| compound | symmetry | method | log-log slope of magnetic moment versus volume | K [GPa] |
|---|---|---|---|---|
| orthorhombic FeIr2Y2 | Immm | r²SCAN | 0.51 | 133 |